Computed values

With TASK, we obtain for K3TaSeTe3 (space group R3m, no. 160) a directionally averaged hole effective mass (harmonic mean) of 0.819 m0.
With BEEF-vdW, we obtain for AgSc2AsSe2 (space group I-4m2, no. 119) a directionally averaged hole effective mass (harmonic mean) of 1.011 m0, a Hill shear modulus of 8.42 GPa, an isotropic Young's modulus in the Voigt–Reuss–Hill (VRH) scheme of 23.80 GPa, a single-crystal elastic constant C11 of 63.21 GPa and a single-crystal elastic constant C12 of 37.29 GPa.
With DFT (LDA), we obtain for ordered Mg0.2Zn0.8O (space group R-3m, no. 166) (remark: doubtful) a directionally averaged hole effective mass (harmonic mean) of 1.053 m0.
Calculations on InS (space group Pnnm, no. 58) with DFT (r2SCAN) yield a directionally averaged hole effective mass (harmonic mean) of 0.558 m0 and a median photon energy of the optical transitions of 4.628 eV.
Calculations on Cd3Zn3Se5Te (space group P3m1) with PBEsol+D3 yield a directionally averaged hole effective mass (harmonic mean) of 0.257 m0.
With DFT (r2SCAN), we obtain for BePb3S4 (space group C2/m, no. 12) a directionally averaged hole effective mass (harmonic mean) of 0.416 m0, a Hill shear modulus of 16.67 GPa, an isotropic Young's modulus in the Voigt–Reuss–Hill (VRH) scheme of 42.06 GPa, a ν (Hill average) of 0.262 and a longitudinal sound speed in the polycrystalline material of 2.934 km s⁻¹.
With DFT (r2SCAN), we obtain for GdSc5TeO12 (space group P1) (remark: doubtful) a directionally averaged hole effective mass (harmonic mean) of 3.688 m0.
Calculations on NaYIn2I6 (space group R3, no. 146) with WC yield a directionally averaged hole effective mass (harmonic mean) of 1.375 m0.
Calculations on AgHF2 (space group P6_3/mmc, no. 194) with GLLB-SC (remark: doubtful: the differences between the cells may be largely numerical noise or rounding) yield a directionally averaged hole effective mass (harmonic mean) of 6.176 m0.
With DFT (r2SCAN), we obtain for K2LaBiSe4 (space group P2/m, no. 10) (remark: doubtful) a directionally averaged hole effective mass (harmonic mean) of 0.918 m0.
With DFT (r2SCAN), we obtain for Mg3Te2Cl2 (space group I2_13, no. 199) a directionally averaged hole effective mass (harmonic mean) of 0.757 m0.
Calculations on YAgSe2 (space group P3m1, no. 156) with DFT-PBEsol yield a directionally averaged hole effective mass (harmonic mean) of 0.397 m0, a Hill shear modulus of 15.60 GPa, an isotropic Young's modulus in the Voigt–Reuss–Hill (VRH) scheme of 43.21 GPa, a single-crystal elastic constant C11 of 96.47 GPa and a single-crystal elastic constant C12 of 48.28 GPa.